Calculated properties

CsLu3As2Se2 (space group R-3m, #166)
functional: r2SCAN+rVV10
net moment per formula unit: 0.00 μB

Bi10Ge4O23 (space group P1, #1)
functional: DFT-r2SCAN
net moment: 0.00 μB/formula unit